Calculations on tetragonal Sc₅Ru₄Pd in P4/mmm, No. 123 with r2SCAN yield a dip position in the reflection spectrum of 450 nm and a reflectivity at the dip wavelength of 38 %.
With r2SCAN, we obtain for hexagonal Y₃Au₅ in P6̄2m, No. 189 a dip position in the reflection spectrum of 540 nm and a reflectivity at the dip wavelength of 44 %.
With r2SCAN, we obtain for tetragonal FeIr₄Ga₃ in P4/mmm, No. 123 a dip position in the reflection spectrum of 390 nm and a reflectivity at the dip wavelength of 47 %.
With r2SCAN, we obtain for TmMo6Se8 in R-3 a dip position in the reflection spectrum of 400 nm and a reflectivity at the dip wavelength of 41 %.
Calculations on Ba3Pd4In4 in Immm with r2SCAN yield a dip position in the reflection spectrum of 520 nm and a reflectivity at the dip wavelength of 42 %.
With r2SCAN, we obtain for Ca2Pt2Au in Immm a dip position in the reflection spectrum of 460 nm and a reflectivity at the dip wavelength of 38 %.
With r2SCAN, we obtain for orthorhombic SrNi₂Al₅ in Immm, No. 71 a dip position in the reflection spectrum of 630 nm and a reflectivity at the dip wavelength of 48 %.
Calculations on Au2In2Ga in P21/m with r2SCAN yield a dip position in the reflection spectrum of 600 nm and a reflectivity at the dip wavelength of 69 %.
Calculations on orthorhombic V₂Mn₃Si in Cmmm, No. 65 with r2SCAN yield a dip position in the reflection spectrum of 550 nm and a reflectivity at the dip wavelength of 49 %.
With r2SCAN, we obtain for Cu3FeS4 in P-43m a dip position in the reflection spectrum of 500 nm and a reflectivity at the dip wavelength of 15 %.
Calculations on orthorhombic Sr₃Zn₂Si₃ in Cmcm, No. 63 with r2SCAN yield a dip position in the reflection spectrum of 720 nm and a reflectivity at the dip wavelength of 41 %.
With r2SCAN, we obtain for monoclinic V₃Te₄ in C2/m, No. 12 a dip position in the reflection spectrum of 700 nm and a reflectivity at the dip wavelength of 32 %.
Calculations on cubic calcium disilicide (CaSi₂) in P4₃32, No. 212 with r2SCAN yield a dip position in the reflection spectrum of 470 nm and a reflectivity at the dip wavelength of 47 %.
Calculations on tetragonal Sr₂Pd₄AuSb₃ in P4̄m2, No. 115 with r2SCAN yield a dip position in the reflection spectrum of 720 nm and a reflectivity at the dip wavelength of 50 %.
With r2SCAN, we obtain for hexagonal Hf₃PdAu₂Al₃ in P6̄2m, No. 189 a dip position in the reflection spectrum of 480 nm and a reflectivity at the dip wavelength of 48 %.
Calculations on rhombohedral Sc₄NiZn₂Ga in R3̄m, No. 166 with r2SCAN yield a dip position in the reflection spectrum of 500 nm and a reflectivity at the dip wavelength of 43 %.
Calculations on Hf2NiAs2 in P63/mmc with r2SCAN yield a dip position in the reflection spectrum of 470 nm and a reflectivity at the dip wavelength of 43 %.
With r2SCAN, we obtain for monoclinic Mg₂NiGa₂ in C2/m, No. 12 a dip position in the reflection spectrum of 490 nm and a reflectivity at the dip wavelength of 53 %.
Calculations on Ni10GaB3 in Fm-3m with r2SCAN yield a dip position in the reflection spectrum of 430 nm and a reflectivity at the dip wavelength of 45 %.
With r2SCAN, we obtain for cubic perovskite SrTaO3 in Pm-3m a dip position in the reflection spectrum of 420 nm and a reflectivity at the dip wavelength of 1 %.
With r2SCAN, we obtain for La5Ir2Pt2 in Cmce a dip position in the reflection spectrum of 410 nm and a reflectivity at the dip wavelength of 47 %.
Calculations on Mn3Ru4Ga in Pmmm with r2SCAN yield a dip position in the reflection spectrum of 570 nm and a reflectivity at the dip wavelength of 55 %.
With r2SCAN, we obtain for MnHfN2 in I41/amd a dip position in the reflection spectrum of 700 nm and a reflectivity at the dip wavelength of 15 %.
Calculations on La2Pt4Zn3In in P-4m2 with r2SCAN yield a dip position in the reflection spectrum of 480 nm and a reflectivity at the dip wavelength of 42 %.
With r2SCAN, we obtain for orthorhombic Hf₆ZrAl in Amm2, No. 38 a dip position in the reflection spectrum of 390 nm and a reflectivity at the dip wavelength of 44 %.
Calculations on orthorhombic tungsten hemicarbide (W₂C) in Pbcn, No. 60 with r2SCAN yield a dip position in the reflection spectrum of 520 nm and a reflectivity at the dip wavelength of 48 %.
With r2SCAN, we obtain for trigonal BaMgAg₂In₂ in P3̄m1, No. 164 a dip position in the reflection spectrum of 570 nm and a reflectivity at the dip wavelength of 47 %.
Calculations on monoclinic Mo₂Te₃Se in Pm, No. 6 with r²SCAN+rVV10 yield a dip position in the reflection spectrum of 720 nm and a reflectivity at the dip wavelength of 35 %.
Calculations on orthorhombic Sr₂RhAuIn₄ in Amm2, No. 38 with r2SCAN yield a dip position in the reflection spectrum of 570 nm and a reflectivity at the dip wavelength of 49 %.
With r2SCAN, we obtain for cubic ScCrZn₄ in F4̄3m, No. 216 a dip position in the reflection spectrum of 480 nm and a reflectivity at the dip wavelength of 44 %.
With r2SCAN, we obtain for rhombohedral Hf₃Al₄C₆ in R3̄m, No. 166 a dip position in the reflection spectrum of 510 nm and a reflectivity at the dip wavelength of 24 %.
With r2SCAN, we obtain for HfRhCuGa in F-43m a dip position in the reflection spectrum of 550 nm and a reflectivity at the dip wavelength of 34 %.